r2SCAN run on orthorhombic Zr5Si2Se2 (Cmce, No. 64) finished: principal EFG component Vzz at the Si site = 1.86 ×10²¹ V/m², ηQ(Si) = 0.48, principal EFG component Vzz at the Se site = -4.90 ×10²¹ V/m², ηQ(Se) = 0.62